DFT results

When Cr5MnCo6 [Cmmm, no. 65] is calculated with r2SCAN, the unit cell volume is 273.8 Å³ and the number of formula units Z is 2.